Calculated properties

Task: estimate the MS-PBEl result for La2O in P6_3mc.
Answer: cell volume V (Z = 2) 155.1 Å³

Task: estimate the GGA-PBE result for Cd2TeSe in P-4m2.
Answer: unit-cell volume 131.8 Å³ and number of formula units Z 1

Q: What does LDA give for LiPS in P21/m?
A: The conventional cell volume (Z = 2) is 105.8 Å³ and the volume per atom is 17.63 Å³.

Task: estimate the PET-MAD-S 1.6+D3(BJ) (machine-learned potential) result for InAl5N6 in R3.
Answer: volume of the unit cell (hexagonal axes, Z = 3) 398.7 Å³

Q: What does rigid-ion Morse (force field) give for Ba2SrO3 in Immm?
A: The unit cell volume is 234.1 Å³ and the number of atoms in the cell is 12.

Q: What does LDA give for GeGaSbSe in P3m1 (remark: doubtful: it relaxed to a cell whose proportions differ from the given one's by over 8%)?
A: The unit cell volume is 102.7 Å³ and the number of atoms in the cell is 4.

Task: estimate the r2SCAN+rVV10 result for NaSr2IO6 in P2_1/c.
Answer: unit-cell volume (20 atoms) 266.6 Å³ and volume per atom 13.33 Å³

Q: What does vdW-DF2 give for ordered VSe0.75S1.25 in Cm?
A: The conventional cell volume is 519.5 Å³, the number of atoms in the cell is 24 and the volume per atom is 21.64 Å³.

Q: What does RPBE give for bct tin in I4/mmm?
A: The unit-cell volume is 59.23 Å³ and the number of atoms in the cell is 2.

Task: estimate the EAM (force field) result for W4Ta3 in C2/m.
Answer: unit-cell volume (14 atoms) 233.0 Å³ and volume per atom 16.64 Å³

Q: What does GGA-PBE give for CsCl-type SiRu in Pm-3m?
A: The unit cell volume (2 atoms) is 25.43 Å³.

Q: What does GGA-PBEsol give for Au2InSn2Sb in P-4m2?
A: The unit cell volume (Z = 1) is 147.9 Å³.